DFT results

BaRh2Si2 (P21/c), (001) surface, ending in half a plane of Ba over Rh, Si, Rh, Si, Si, Rh, Si, Rh, 2 Ba and Rh by r²SCAN → vertical relaxation of surface barium (negative towards the centre of the slab) -0.03 Å
TaNi₂Te₃ (P2₁/m), (201̄) surface plane, top layer Te, then Te, Ni, TaTe and Ni by r2SCAN+rVV10 → vertical relaxation of surface tellurium (negative towards the centre of the slab) -0.09 Å
MnTe2S6 (C2/m), (100) surface, ending in S over Te by r2SCAN+rVV10 → vertical relaxation of surface sulfur (negative towards the centre of the slab) -0.09 Å
Co₄Ni (I4/m), (101) surface plane, top layer a half-occupied layer of Ni, then Co by r²SCAN → vertical relaxation of surface nickel (negative towards the centre of the slab) -0.14 Å
chromium(II) orthosilicate (Fddd), (001) surface plane, top layer 2 O, then Cr₂Si by r2SCAN+U → vertical relaxation of surface oxygen (negative towards the centre of the slab) -0.10 Å
trivanadium heptoxide (C2/c), (001) surface plane, top layer O, then O and V₂O₂ by r2SCAN+U → vertical relaxation of surface oxygen (negative towards the centre of the slab) -0.12 Å
Al₄SnO₇ (Pmn2₁), (110) surface plane, top layer Al, then O by r²SCAN → vertical relaxation of surface aluminum (negative towards the centre of the slab) -1.24 Å
Er₅Au₂Sb (I4/mcm), (001) surface plane, top layer a half-occupied layer of Sb, then 2 Er by r²SCAN → vertical relaxation of surface antimony (negative towards the centre of the slab) -0.15 Å
NdGeSi (Imma), (013) surface plane, top layer Si, then Ge by r²SCAN → vertical relaxation of surface silicon (negative towards the centre of the slab) -0.27 Å
UNi₂B₂C (I4/mmm), (101) surface plane, top layer a half-occupied layer of U, then Ni by r²SCAN → vertical relaxation of surface uranium (negative towards the centre of the slab) -0.16 Å
celsian (barium aluminosilicate), (111̄) surface plane, top layer AlSi, then 2 O by r²SCAN → vertical relaxation of surface aluminum (negative towards the centre of the slab) -0.54 Å, vertical relaxation of surface silicon (negative towards the centre of the slab) -0.50 Å
BaIrO₂ (Cmcm), (110) surface plane, top layer Ba, then O by r²SCAN → vertical relaxation of surface barium (negative towards the centre of the slab) -0.24 Å
B2 YbAg, (110) surface plane, top layer YbAg, then YbAg by r²SCAN → vertical relaxation of surface ytterbium (negative towards the centre of the slab) 0.04 Å, vertical relaxation of surface silver (negative towards the centre of the slab) -0.21 Å
Sr₂₁In₈Pb₇ (Fm3̄m), (110) surface plane, top layer Sr, then 2 Pb, 2 Sr and 4 Sr by r²SCAN → vertical relaxation of surface strontium (negative towards the centre of the slab) -0.74 Å
Ho₃Ru₂Ge₃ (Cmcm), (010) surface plane, top layer 2 Ho, then 2 Ge by r²SCAN → vertical relaxation of surface holmium (negative towards the centre of the slab) -0.21 Å
Y₅Mg₁₃Cu₅ (Cmcm), (010) surface plane, top layer 2 Mg, then 2 Mg and 2 Mg by r²SCAN → vertical relaxation of surface magnesium (negative towards the centre of the slab) -0.16 Å
Ni₃Se₄O₁₀Cl₂ (C2/m), (021) surface plane, top layer O (out of SeO), then Se (out of SeO) and NiO₂Cl by r2SCAN+U → vertical relaxation of surface oxygen (negative towards the centre of the slab) -0.12 Å
YMoN₃ (C2/c), (010) surface plane, top layer 2 N, then Y by r²SCAN → vertical relaxation of surface nitrogen (negative towards the centre of the slab) -0.23 Å
Tm2OS2 (P21/c), (001) surface, ending in S over S and O by r²SCAN → vertical relaxation of surface sulfur (negative towards the centre of the slab) -0.01 Å
rock-salt chromium nitride, (311) surface plane, top layer a half-occupied layer of N, then Cr by r²SCAN → vertical relaxation of surface nitrogen (negative towards the centre of the slab) -0.13 Å
(NH4)2PaF7 (P21/c), (10-1) surface, ending in F over F by r2SCAN+rVV10 → vertical relaxation of surface fluorine (negative towards the centre of the slab) -0.10 Å
CsP7 (Pbcm), (010) surface, ending in P over 2 P by r2SCAN+rVV10 → vertical relaxation of surface phosphorus (negative towards the centre of the slab) 0.11 Å
InRhO₃ perovskite, (100) surface plane, top layer 2 O, then InO by r²SCAN → vertical relaxation of surface oxygen (negative towards the centre of the slab) -0.20 Å
Sr₂CaBi₂ (P3̄m1), (101̄1) surface plane, top layer Sr, then Bi by r2SCAN+rVV10 → vertical relaxation of surface strontium (negative towards the centre of the slab) -0.13 Å
VAu4 (I4/m), (121) surface, ending in VAu4 over VAu4 by r²SCAN → vertical relaxation of surface gold (negative towards the centre of the slab) 0.06 Å, vertical relaxation of surface vanadium (negative towards the centre of the slab) -0.09 Å
SrTi₄O₈ (P1̄), (001) surface plane, top layer a half-occupied layer of Sr, then 3 O by r2SCAN+U (remark: The ionisation energy lies outside the usual range, so it may be wrong) → vertical relaxation of surface strontium (negative towards the centre of the slab) -0.35 Å
Ta₃Si (P4₂/n), (001) surface plane, top layer Ta, then Ta and TaSi by r²SCAN → vertical relaxation of surface tantalum (negative towards the centre of the slab) -0.07 Å
BaNbS₃ (P6₃/mmc), (101̄0) surface plane, top layer BaS, then 2 S by r²SCAN → vertical relaxation of surface barium (negative towards the centre of the slab) -0.49 Å, vertical relaxation of surface sulfur (negative towards the centre of the slab) 0.01 Å
LaMg₂Al₉ (R3̄m), (101̄1) surface plane, top layer a half-occupied layer of La, then Al by r²SCAN → vertical relaxation of surface lanthanum (negative towards the centre of the slab) -0.24 Å